Computed values

Formula; Space group; Functional; Result
Sc2V3O8; P-1; r²SCAN+U; "rms vibrational amplitude of scandium along a single axis at T = 298 K 0.063 Å; rms vibrational amplitude of vanadium along a single axis at T = 298 K 0.061 Å; rms vibrational amplitude of oxygen along a single axis at T = 298 K 0.073 Å"
CaY2Te2Se2; #10; r²SCAN+rVV10; "rms vibrational amplitude of calcium along a single axis at T = 298 K 0.104 Å; rms vibrational amplitude of yttrium along a single axis at T = 298 K 0.096 Å; rms vibrational amplitude of tellurium along a single axis at T = 298 K 0.096 Å; rms vibrational amplitude of selenium along a single axis at T = 298 K 0.098 Å"
LiTbO2; #62; r2SCAN; "rms vibrational amplitude of lithium along a single axis at T = 298 K 0.117 Å; rms vibrational amplitude of terbium along a single axis at T = 298 K 0.067 Å; rms vibrational amplitude of oxygen along a single axis at T = 298 K 0.079 Å"
Mg3MnNi2; #227; r2SCAN; "rms vibrational amplitude of magnesium along a single axis at T = 298 K 0.093 Å; rms vibrational amplitude of manganese along a single axis at T = 298 K 0.077 Å; rms vibrational amplitude of nickel along a single axis at T = 298 K 0.080 Å"
MgCd2S3; Imm2; r2SCAN; "rms vibrational amplitude of magnesium along a single axis at T = 298 K 0.117 Å; rms vibrational amplitude of cadmium along a single axis at T = 298 K 0.127 Å; rms vibrational amplitude of sulfur along a single axis at T = 298 K 0.112 Å"
CuBSeS; #24; r2SCAN; "rms vibrational amplitude of copper along a single axis at T = 298 K 0.101 Å; rms vibrational amplitude of boron along a single axis at T = 298 K 0.079 Å; rms vibrational amplitude of selenium along a single axis at T = 298 K 0.072 Å; rms vibrational amplitude of sulfur along a single axis at T = 298 K 0.073 Å"
Dy2Pd2Cd; P4/mbm; r2SCAN; "rms vibrational amplitude of dysprosium along a single axis at T = 298 K 0.097 Å; rms vibrational amplitude of palladium along a single axis at T = 298 K 0.107 Å; rms vibrational amplitude of cadmium along a single axis at T = 298 K 0.115 Å"
InCrF4; #15; r²SCAN+U; "rms vibrational amplitude of indium along a single axis at T = 298 K 0.164 Å; rms vibrational amplitude of chromium along a single axis at T = 298 K 0.082 Å; rms vibrational amplitude of fluorine along a single axis at T = 298 K 0.119 Å"
RbSeH; #11; r²SCAN+rVV10; "rms vibrational amplitude of rubidium along a single axis at T = 298 K 0.193 Å; rms vibrational amplitude of hydrogen along a single axis at T = 298 K 0.308 Å; rms vibrational amplitude of selenium along a single axis at T = 298 K 0.193 Å"
Sr6BiFe(BO3)6; R-3; r²SCAN+U; "rms vibrational amplitude of strontium along a single axis at T = 298 K 0.088 Å; rms vibrational amplitude of bismuth along a single axis at T = 298 K 0.078 Å; rms vibrational amplitude of iron along a single axis at T = 298 K 0.072 Å; rms vibrational amplitude of boron along a single axis at T = 298 K 0.081 Å; rms vibrational amplitude of oxygen along a single axis at T = 298 K 0.099 Å"
SrO (strontium monoxide); #194; r2SCAN; "rms vibrational amplitude of strontium along a single axis at T = 298 K 0.077 Å; rms vibrational amplitude of oxygen along a single axis at T = 298 K 0.088 Å"
ordered BaTe0.2Se0.8; #71; r²SCAN+rVV10; "rms vibrational amplitude of barium along a single axis at T = 298 K 0.106 Å; rms vibrational amplitude of tellurium along a single axis at T = 298 K 0.105 Å; rms vibrational amplitude of selenium along a single axis at T = 298 K 0.109 Å"